Calculated properties

r2SCAN+rVV10 run on glassy Al₀.₇₅Si₀.₂₅O₁.₆₃ (remark: a learned potential made the glass) finished: ρ = 3.01 g cm⁻³
r2SCAN+rVV10 run on hexagonal CeI₂F (P6₃/mmc) finished: mass density = 5.62 g cm⁻³